DFT results

| crystal | symmetry | method | result |
|---|---|---|---|
| rhombohedral K2TiSi3O9 | R3 | r2SCAN shifted to the HSE06 gap | zero-frequency electronic refractive index 1.65; ε∞ 2.71; refractive index at a wavelength of 589 nm 1.67; zero-frequency electronic birefringence Δn(0) 0.027; Δn at 589 nm 0.030; Vd 39 |
| triclinic Li2Pb9(P4O13)2(P2O7)2 | P-1 | r2SCAN shifted to the HSE06 gap | zero-frequency electronic refractive index 1.82; ε∞ 3.32; refractive index at a wavelength of 589 nm 1.85; zero-frequency electronic birefringence Δn(0) 0.016; Δn at 589 nm 0.018; Vd 41 |
| monoclinic GaAl2CrS6 | C2/c | r2SCAN shifted to the HSE06 gap | zero-frequency electronic refractive index 2.56; ε∞ 6.57; refractive index at a wavelength of 589 nm 2.78; zero-frequency electronic birefringence Δn(0) 0.070; Δn at 589 nm 0.077; direct absorption onset at α = 1 μm⁻¹ 2.45 eV |
| cubic Cs2NiCdH6 | Fm-3m | r2SCAN shifted to the HSE06 gap | zero-frequency electronic refractive index 2.37; ε∞ 5.63; refractive index at a wavelength of 589 nm 2.93; direct absorption onset at α = 1 μm⁻¹ 2.36 eV; calculated absorption threshold measured from the band-gap energy 0.00 eV; direct absorption onset at α = 10 μm⁻¹ 2.42 eV |